Calculated properties

DFT-r2SCAN predicts that Co2VGa (P4/mmm) has a Weiss temperature of 369 K. As measured, Co2VGa (L2_1, Fm-3m) has a Curie-Weiss temperature of 360 K.
HSE06 with spin–orbit coupling predicts that holes in Zr(H2PO4)(PO4)·2H2O (P21) (remark: The holes are so heavy that they may hop rather than move in bands, which the calculation assumes) has a thermoelectric power (TEP) at 600 K with doping of 1e+18 per cubic centimetre of 799 μV K⁻¹, a thermoelectric power (TEP) at 600 K with doping of 1e+19 per cubic centimetre of 601 μV K⁻¹, a thermoelectric power (TEP) at 600 K with doping of 1e+20 per cubic centimetre of 403 μV K⁻¹ and a thermoelectric power (TEP) at 600 K with doping of 1e+21 per cubic centimetre of 207 μV K⁻¹.
r2SCAN+U predicts that NiNa2O3 (Fddd) has an E_form of -1.30 eV per atom.
DFT-r2SCAN predicts that DyPd2Ga (Pnma) (remark: metallic, and in good metals electrons carry most of the heat) has a B/G ratio of 3.45, a speed of longitudinal sound waves of 4.04 km/s, a shear-wave speed cs of 1.85 km/s, an average acoustic velocity of 2.08 km/s, a Debye temperature TD of 236 K and an amorphous limit of the lattice thermal conductivity of 0.63 W m-1 K-1.
r2SCAN+U+rVV10 predicts that C10H16CoO10 (P-1) has a mean Bader charge on cobalt atoms of 1.48 e, a mean Bader charge on hydrogen atoms of 0.35 e, a mean Bader charge on carbon atoms of 0.54 e and a mean Bader charge on oxygen atoms of -1.25 e.
DFT-r2SCAN predicts that CsNpP2O8 (P-3) has a modulus of the Np atomic spin moment with SO coupling of 1.66 μB and a net spin moment with SOC of 1.79 μB per formula unit.
r2SCAN shifted to the HSE06 gap predicts that Gd2GeO5 (P2_1/c) has a zero-frequency electronic refractive index of 1.92, an electronic dielectric constant of 3.67, a real part of the complex refractive index at 589 nm of 1.94, a Δn (long-wavelength limit) of 0.028, a birefringence Δn at 589 nm of 0.030 and an Abbe number Vd of 46. In the lab, Gd2GeO5 (P21/c) shows a refractive index of 1.941.
r2SCAN+U gives barbosalite (Fe3P2O10H2) (at 600 K) a percentage ratio of third-order to harmonic forces under classical thermal sampling of 21, a Γ_4ph as a percentage of Γ_total for heat-carrying phonons of 29 and a percentage contribution of tunneling to thermal conductivity of 47.
DFT-r2SCAN gives ordered W0.5Mo0.5S2 (Pmn2_1) an atomic volume of 19.1 Å^3/atom.
EAM (force field) predicts that Al3Co4Ti (I4/mmm) has an atomic volume of 13.5 Å^3/atom.
DFT-r2SCAN predicts that GaPt4Sr2As3 (P-4m2) has an EFG tensor eigenvalue Vzz for Sr of -1.19 ×10²¹ V/m², an asymmetry parameter η of the Sr EFG tensor of 0.36, a Sr quadrupolar coupling magnitude of 8.77 MHz, a highest Sr NQR frequency of 1.45 MHz, an EFG tensor eigenvalue Vzz for Ga of -4.46 ×10²¹ V/m² and an asymmetry parameter η of the Ga EFG tensor of 0.00.
DFT-r2SCAN predicts that VCeOSe2 (C2/m) has an ωp of 0.75 eV, a Fermi velocity vF (rms) of 0.75 ×10⁵ m/s, a ρ·λ of 75.2 ×10⁻¹⁶ Ω m², a smallest principal plasma frequency of 0.50 eV, a highest plasma frequency ωp in any direction of 0.87 eV and a resistivity–mean free path product along the best axis of 58.3 ×10⁻¹⁶ Ω m².